[r2SCAN] Ca2Pd3Cu (R-3m), (01-12) surface: vacuum work function = 3.35 eV
[r2SCAN + spin-orbit coupling] Pd3Ca2Ge (#166), electrons as charge carriers (remark: The undoped crystal's own electrons and holes change the coefficient by 10 μV/K or more up to 10²¹ per cm³ at 300 K, up to 10²¹ at 600 K and up to 10²¹ at 900 K, and the second set's often at heavier doping and lower temperature too. Those values hang on the overlap, and on giving electrons and holes the same relaxation time): Seebeck coefficient at 600 K and a carrier concentration of 1e+18 cm⁻³ = -13 μV K⁻¹, Seebeck coefficient at 600 K and a carrier concentration of 1e+19 cm⁻³ = -13 μV K⁻¹, Seebeck coefficient at 600 K and a carrier concentration of 1e+20 cm⁻³ = -14 μV K⁻¹, Seebeck coefficient at 600 K and a carrier concentration of 1e+21 cm⁻³ = -15 μV K⁻¹
[PBEsol] Al2In3P2Sb3 (#160), [1-100] axis strained uniaxially by +3%: lowest zone-centre optic mode frequency (negative when imaginary) = 25.58 cm^-1
[r2SCAN] SrMn2P2 (P-3m1): theoretical direct band gap = 1.22 eV
[HSE06] AlCo4Nb (#216), Zn_Al, on 1 of 4 sublattice sites: DOS within ~0.4 eV of EF = 0.362 states/eV per atom, spin polarization ratio near the Fermi energy = -24.57 %, net spin magnetisation per cell = 24.29 Bohr magnetons, largest atomic spin magnetic moment = 1.984 Bohr magnetons
[r2SCAN+rVV10] cubic indium arsenide (100)/tetragonal barium peroxide (001) stack: separation work = 0.47 J/m2, closest atomic contact across the interface = 2.43 angstrom, interface dipole barrier = 1.15 eV
[r2SCAN+U] NiB4O7 (#40): shear modulus μ = 154 GPa, Young's modulus = 373 GPa
[r2SCAN] YRh5/diamond(001) Schottky contact: energy per unit interface area = 3.20 J/m2
[r2SCAN] ZnCdS2 (#156): relative total energy (P63mc phase taken as zero) = 0.68 meV/atom
[r2SCAN+rVV10] BaSiP2 (#122): shear modulus μ = 32.7 GPa, Young's modulus = 83.1 GPa, Poisson's ratio σ = 0.27, D_calc = 3.87 g/cc, bulk modulus = 55.5 GPa, universal anisotropy = 0.42
[PBEsol] NbY2KO6 (#146) (remark: doubtful): harmonic average of the effective mass of holes over crystal directions = 2.508 m₀
[r2SCAN] TiLiO2 (#227): ratio of the second-largest to the largest principal plasma energy = 1, solar absorptance of a flat surface = 60 %, luminous transmittance in daylight (10 nm film) = 95 %, localized surface plasmon resonance quality factor −ε1/ε2 at 633 nm = 1.15, reflectivity R(λ = 633 nm) = 51 %, mean imaginary relative permittivity ε″ due to interband transitions in the 800–2500 nm range = 16.8
[GW (G0W0 from r2SCAN)] alunite (KAl3S2O14H6): theoretical electronic band gap = 9.68 eV
[PBEsol + spin-orbit coupling] Ir2RhSc4 (#166): resistivity at 300 K with current parallel to a = 26 micro-ohm cm, resistivity parallel to c at 300 K = 20 micro-ohm cm
[r2SCAN] Al9Pd3Mg (#12): real dielectric function ε1(633 nm) = -9.9, imaginary part of the dielectric constant at a wavelength of 633 nm = 34
[PBEsol] CdMgLi2N2 (#160): lowest zone-centre optic mode frequency (negative when imaginary) = 160.5 cm^-1